Calculated properties

Co9 Gd1 Si4 (I4/mcm) by r2SCAN → electrons per atom (filled shells, Gd 5d) 2.3, band centre from the Fermi level (filled shells, Gd 5d) -3.04 eV, electrons per atom (filled shells, Gd 4f) 7.1, band centre from the Fermi level (filled shells, Gd 4f) -4.93 eV, electrons per atom (filled shells, Co 3d) 7.9, band centre from the Fermi level (filled shells, Co 3d) -2.41 eV
CaScMgIn (F-43m) by r2SCAN → electrons per atom (filled shells, Sc 3d) 1.9, band centre from the Fermi level (filled shells, Sc 3d) -1.29 eV, electrons per atom (filled shells, In 5s) 1.4, band centre from the Fermi level (filled shells, In 5s) -5.76 eV, electrons per atom (filled shells, In 5p) 3.4, band centre from the Fermi level (filled shells, In 5p) -1.91 eV
orthorhombic lanthanum hydroxycarbonate (P2_12_12_1) by r2SCAN → electrons per atom (filled shells, La 5d) 1.1, band centre from the valence band top (filled shells, La 5d) -2.75 eV, electrons per atom (filled shells, La 4f) 0.2, band centre from the valence band top (filled shells, La 4f) -1.49 eV, electrons per atom (filled shells, H 1s) 0.3, band centre from the valence band top (filled shells, H 1s) -4.24 eV
F1 P3 Sr6 (Cmc2_1) by r²SCAN+rVV10 → electrons per atom (filled shells, P 3p) 4.9, band centre from the Fermi level (filled shells, P 3p) -2.54 eV, electrons per atom (filled shells, F 2p) 5.8, band centre from the Fermi level (filled shells, F 2p) -7.84 eV
Sr2Cu4Sb3As (P-4m2) by r2SCAN → electrons per atom (filled shells, As 4s) 1.9, band centre from the Fermi level (filled shells, As 4s) -10.90 eV, electrons per atom (filled shells, As 4p) 4.0, band centre from the Fermi level (filled shells, As 4p) -3.39 eV
Bi2 Cu2 O4 Sc1 Se2 (I4/mmm) by r²SCAN+rVV10 → electrons per atom (filled shells, Sc 3d) 1.1, band centre from the Fermi level (filled shells, Sc 3d) -4.11 eV, electrons per atom (filled shells, O 2p) 5.0, band centre from the Fermi level (filled shells, O 2p) -3.85 eV, electrons per atom (filled shells, Se 4p) 4.8, band centre from the Fermi level (filled shells, Se 4p) -3.41 eV
Au3 La1 Y2 (P4/mmm) by r2SCAN → electrons per atom (filled shells, Au 5d) 9.6, band centre from the Fermi level (filled shells, Au 5d) -4.99 eV
In9 Mg11 Ni4 (Cmmm) by r2SCAN → electrons per atom (filled shells, Ni 3d) 9.1, band centre from the Fermi level (filled shells, Ni 3d) -1.65 eV, electrons per atom (filled shells, In 5s) 1.5, band centre from the Fermi level (filled shells, In 5s) -5.62 eV, electrons per atom (filled shells, In 5p) 2.8, band centre from the Fermi level (filled shells, In 5p) -2.95 eV
KBeScF6 (P21/m) by r2SCAN → electrons per atom (filled shells, K 3p) 6.0, band centre from the valence band top (filled shells, K 3p) -9.01 eV, electrons per atom (filled shells, Sc 3d) 1.0, band centre from the valence band top (filled shells, Sc 3d) -2.37 eV, electrons per atom (filled shells, F 2p) 5.6, band centre from the valence band top (filled shells, F 2p) -1.52 eV
La1 Mg1 Pd4 Sn2 (R-3m) by r2SCAN → electrons per atom (filled shells, Sn 5s) 1.4, band centre from the Fermi level (filled shells, Sn 5s) -7.97 eV, electrons per atom (filled shells, Sn 5p) 2.9, band centre from the Fermi level (filled shells, Sn 5p) -3.21 eV
Ca1 F6 Te1 (Fm-3m) by r2SCAN → electrons per atom (filled shells, Te 5s) 1.8, band centre from the valence band top (filled shells, Te 5s) -7.59 eV, electrons per atom (filled shells, Te 5p) 1.3, band centre from the valence band top (filled shells, Te 5p) -6.04 eV, electrons per atom (filled shells, F 2p) 5.7, band centre from the valence band top (filled shells, F 2p) -3.65 eV
Ag1 Ir1 Mg4 (C2/m) by r2SCAN → electrons per atom (filled shells, Ir 5d) 8.7, band centre from the Fermi level (filled shells, Ir 5d) -2.32 eV, electrons per atom (filled shells, Ag 4d) 9.9, band centre from the Fermi level (filled shells, Ag 4d) -5.40 eV
Ba2 Sc1 Se6 Ta1 (R-3m) by r²SCAN+rVV10 → electrons per atom (filled shells, Ba 5p) 6.0, band centre from the Fermi level (filled shells, Ba 5p) -13.55 eV, electrons per atom (filled shells, Sc 3d) 1.8, electrons per atom (filled shells, Ta 5d) 3.6, electrons per atom (filled shells, Se 4p) 4.9, band centre from the Fermi level (filled shells, Se 4p) -2.61 eV
Au1 Si1 Y1 (P-6m2) by r2SCAN → electrons per atom (filled shells, Y 4d) 2.0, band centre from the Fermi level (filled shells, Y 4d) -2.53 eV, electrons per atom (filled shells, Au 5d) 9.5, band centre from the Fermi level (filled shells, Au 5d) -5.61 eV, electrons per atom (filled shells, Si 3p) 3.3, band centre from the Fermi level (filled shells, Si 3p) -2.89 eV
Cs2 F6 Pd1 Zn1 (Fm-3m) by r2SCAN → electrons per atom (filled shells, F 2p) 5.8, band centre from the valence band top (filled shells, F 2p) -3.13 eV
Cd2 In1 Pd1 (P6_3/mmc) by r2SCAN → electrons per atom (filled shells, In 5p) 2.7, band centre from the Fermi level (filled shells, In 5p) -3.05 eV
AuCu3-type ThSn3 by r2SCAN → electrons per atom (filled shells, Th 6d) 2.8, band centre from the Fermi level (filled shells, Th 6d) -3.25 eV, electrons per atom (filled shells, Th 5f) 0.7, band centre from the Fermi level (filled shells, Th 5f) -1.11 eV, electrons per atom (filled shells, Sn 5s) 1.5, band centre from the Fermi level (filled shells, Sn 5s) -7.18 eV
LiY2MnS5 (Cmc21) by r2SCAN → electrons per atom (filled shells, Y 4d) 1.8, electrons per atom (filled shells, Mn 3d) 5.4, band centre from the valence band top (filled shells, Mn 3d) -2.82 eV, electrons per atom (filled shells, S 3p) 4.8, band centre from the valence band top (filled shells, S 3p) -2.56 eV
C11H20AuClN2 (C2/c) by r²SCAN+rVV10 → electrons per atom (filled shells, N 2p) 3.3, band centre from the valence band top (filled shells, N 2p) -5.87 eV, electrons per atom (filled shells, H 1s) 0.6, band centre from the valence band top (filled shells, H 1s) -4.58 eV, electrons per atom (filled shells, Au 5d) 9.5, band centre from the valence band top (filled shells, Au 5d) -1.90 eV
Nb3Ni4As4 (Pm) by r2SCAN → electrons per atom (filled shells, Nb 4d) 4.4, band centre from the Fermi level (filled shells, Nb 4d) -2.91 eV, electrons per atom (filled shells, Ni 3d) 8.8, band centre from the Fermi level (filled shells, Ni 3d) -2.37 eV, electrons per atom (filled shells, As 4s) 1.5, band centre from the Fermi level (filled shells, As 4s) -12.44 eV
C1 Mo3 Zn3 (Fd-3m) by r2SCAN → electrons per atom (filled shells, Mo 4d) 5.4, band centre from the Fermi level (filled shells, Mo 4d) -2.82 eV, electrons per atom (filled shells, Zn 3d) 9.9, band centre from the Fermi level (filled shells, Zn 3d) -7.74 eV, electrons per atom (filled shells, C 2p) 3.2, band centre from the Fermi level (filled shells, C 2p) -4.94 eV
Ni3 O24 P6 Sb2 Ti1 (R3) by r²SCAN+U → electrons per atom (filled shells, Sb 5p) 1.2, band centre from the valence band top (filled shells, Sb 5p) -6.10 eV, electrons per atom (filled shells, P 3p) 1.1, band centre from the valence band top (filled shells, P 3p) -5.53 eV, electrons per atom (filled shells, O 2p) 5.0, band centre from the valence band top (filled shells, O 2p) -3.48 eV
TmIn (Pm-3m) by r2SCAN → electrons per atom (filled shells, Tm 5d) 2.1, band centre from the Fermi level (filled shells, Tm 5d) -2.25 eV, electrons per atom (filled shells, In 5s) 1.1, band centre from the Fermi level (filled shells, In 5s) -6.08 eV, electrons per atom (filled shells, In 5p) 2.2, band centre from the Fermi level (filled shells, In 5p) -2.57 eV
B1 Mg1 Pd1 Pt2 (P4/mmm) by r2SCAN → electrons per atom (filled shells, Pd 4d) 9.4, band centre from the Fermi level (filled shells, Pd 4d) -3.41 eV, electrons per atom (filled shells, Pt 5d) 9.0, band centre from the Fermi level (filled shells, Pt 5d) -4.03 eV, electrons per atom (filled shells, B 2p) 2.6, band centre from the Fermi level (filled shells, B 2p) -5.68 eV
Cr1 Sc6 Te2 (P-62m) by r2SCAN → electrons per atom (filled shells, Sc 3d) 1.9, band centre from the Fermi level (filled shells, Sc 3d) -1.41 eV, electrons per atom (filled shells, Cr 3d) 5.1, band centre from the Fermi level (filled shells, Cr 3d) -1.95 eV, electrons per atom (filled shells, Te 5s) 1.7, band centre from the Fermi level (filled shells, Te 5s) -12.88 eV
Au2 In6 Pt1 (Immm) by r2SCAN → electrons per atom (filled shells, Pt 5d) 9.0, band centre from the Fermi level (filled shells, Pt 5d) -3.60 eV, electrons per atom (filled shells, Au 5d) 9.5, band centre from the Fermi level (filled shells, Au 5d) -5.37 eV, electrons per atom (filled shells, In 5s) 1.2, band centre from the Fermi level (filled shells, In 5s) -5.77 eV
As2 Au2 Cs3 K1 (Pm) by r²SCAN+rVV10 → electrons per atom (filled shells, Cs 5p) 6.0, band centre from the valence band top (filled shells, Cs 5p) -9.82 eV, electrons per atom (filled shells, K 3p) 6.0, band centre from the valence band top (filled shells, K 3p) -15.34 eV, electrons per atom (filled shells, Au 5d) 9.7, band centre from the valence band top (filled shells, Au 5d) -3.90 eV
C2 O6 Tl1 Y1 (C2/c) by r2SCAN → electrons per atom (filled shells, C 2p) 1.4, band centre from the valence band top (filled shells, C 2p) -6.17 eV, electrons per atom (filled shells, O 2p) 4.7, band centre from the valence band top (filled shells, O 2p) -3.28 eV
Eu2 Re6 S11 (R-3c) by r2SCAN → electrons per atom (filled shells, Eu 5d) 1.3, electrons per atom (filled shells, Eu 4f) 6.9, band centre from the valence band top (filled shells, Eu 4f) -0.09 eV, electrons per atom (filled shells, Re 5d) 5.5, band centre from the valence band top (filled shells, Re 5d) -4.42 eV, electrons per atom (filled shells, S 3p) 4.5
Au4 Ca4 Sr3 (Immm) by r2SCAN → electrons per atom (filled shells, Au 5d) 9.9, band centre from the Fermi level (filled shells, Au 5d) -4.76 eV
C20H15N2OP (P-1) by r²SCAN+rVV10 → electrons per atom (filled shells, O 2p) 5.0, band centre from the valence band top (filled shells, O 2p) -2.12 eV, electrons per atom (filled shells, N 2p) 3.5, band centre from the valence band top (filled shells, N 2p) -3.67 eV
La6Co2Ge (Immm) by r2SCAN → electrons per atom (filled shells, Ge 4s) 1.4, band centre from the Fermi level (filled shells, Ge 4s) -8.07 eV, electrons per atom (filled shells, Ge 4p) 2.9, band centre from the Fermi level (filled shells, Ge 4p) -1.98 eV